Crystal & Symmetry & Functional & Result \\
\hline
CrPTeS3 & C2/m & r2SCAN+rVV10 & average atomic basin volume of chromium from Bader analysis 10.5 Å^3; average atomic basin volume of phosphorus from Bader analysis 12.6 Å^3; average atomic basin volume of tellurium from Bader analysis 33.9 Å^3; average atomic basin volume of sulfur from Bader analysis 27.6 Å^3 \\
TiZn7 & R-3m & DFT (r2SCAN) & average atomic basin volume of titanium from Bader analysis 11.2 Å^3; average atomic basin volume of zinc from Bader analysis 15.0 Å^3 \\
Al12Ta & Im-3 & DFT (r2SCAN) & average atomic basin volume of tantalum from Bader analysis 26.6 Å^3; average atomic basin volume of aluminum from Bader analysis 16.2 Å^3 \\
MoTiZn2 & P4/mmm & DFT (r2SCAN) & average atomic basin volume of titanium from Bader analysis 10.3 Å^3; average atomic basin volume of molybdenum from Bader analysis 18.4 Å^3; average atomic basin volume of zinc from Bader analysis 14.9 Å^3 \\
ZrVAt6 & P-31m & r2SCAN+rVV10 & average atomic basin volume of zirconium from Bader analysis 15.1 Å^3; average atomic basin volume of vanadium from Bader analysis 13.4 Å^3; average atomic basin volume of astatine from Bader analysis 48.7 Å^3 \\
Pd2Zn9Zr3 & Immm & DFT (r2SCAN) & average atomic basin volume of zirconium from Bader analysis 15.7 Å^3; average atomic basin volume of palladium from Bader analysis 18.9 Å^3; average atomic basin volume of zinc from Bader analysis 15.3 Å^3 \\
LaSe3Zr & Cmcm & r2SCAN+rVV10 & average atomic basin volume of lanthanum from Bader analysis 21.4 Å^3; average atomic basin volume of zirconium from Bader analysis 14.3 Å^3; average atomic basin volume of selenium from Bader analysis 29.7 Å^3 \\
Nb2Fe3Ru & P63/mmc & DFT (r2SCAN) & average atomic basin volume of niobium from Bader analysis 14.8 Å^3; average atomic basin volume of iron from Bader analysis 12.5 Å^3; average atomic basin volume of ruthenium from Bader analysis 17.8 Å^3 \\
Ag6Au12Pt & R-3 & DFT (r2SCAN) & average atomic basin volume of platinum from Bader analysis 18.6 Å^3; average atomic basin volume of silver from Bader analysis 15.7 Å^3; average atomic basin volume of gold from Bader analysis 18.0 Å^3 \\
Yb3InC & Pm-3m & DFT (r2SCAN) & average atomic basin volume of ytterbium from Bader analysis 17.9 Å^3; average atomic basin volume of indium from Bader analysis 44.5 Å^3; average atomic basin volume of carbon from Bader analysis 18.6 Å^3 \\
Br4K6Te & Cmcm & r2SCAN+rVV10 & average atomic basin volume of potassium from Bader analysis 23.3 Å^3; average atomic basin volume of tellurium from Bader analysis 70.2 Å^3; average atomic basin volume of bromine from Bader analysis 48.6 Å^3 \\
Cl2La2Si & P-3m1 & r2SCAN+rVV10 & average atomic basin volume of lanthanum from Bader analysis 23.3 Å^3; average atomic basin volume of silicon from Bader analysis 37.4 Å^3; average atomic basin volume of chlorine from Bader analysis 29.9 Å^3 \\
CrRhTaTi & P4mm & DFT (r2SCAN) & average atomic basin volume of titanium from Bader analysis 10.1 Å^3; average atomic basin volume of tantalum from Bader analysis 15.0 Å^3; average atomic basin volume of chromium from Bader analysis 14.1 Å^3; average atomic basin volume of rhodium from Bader analysis 19.4 Å^3 \\
Ba2In15Sn2 & R-3m & DFT (r2SCAN) & average atomic basin volume of barium from Bader analysis 30.6 Å^3; average atomic basin volume of indium from Bader analysis 28.3 Å^3; average atomic basin volume of tin from Bader analysis 30.5 Å^3 \\
CoMg6O8 & Fm-3m & r2SCAN+U & average atomic basin volume of magnesium from Bader analysis 4.5 Å^3; average atomic basin volume of cobalt from Bader analysis 6.6 Å^3; average atomic basin volume of oxygen from Bader analysis 13.9 Å^3 \\
RbHg2Br5 & P21/m & r2SCAN+rVV10 & average atomic basin volume of rubidium from Bader analysis 31.0 Å^3; average atomic basin volume of mercury from Bader analysis 25.0 Å^3; average atomic basin volume of bromine from Bader analysis 37.0 Å^3 \\